Computed values

According to r²SCAN, pyrochlore Eu2Ir2O7 has a Eu 5d electron count per atom (filled states) of 1.0, a normalized first moment of the occupied Eu 5d projected density of states about EF of -4.53 eV, a Eu 4f electron count per atom (filled states) of 6.4, a normalized first moment of the occupied Eu 4f projected density of states about EF of -1.17 eV, an Ir 5d electron count per atom (filled states) of 6.7 and a normalized first moment of the occupied Ir 5d projected density of states about EF of -3.49 eV. At the r²SCAN level, Rb2PdI4 [P4/mmm] shows a non-SOC r2SCAN band gap of 1.08 eV.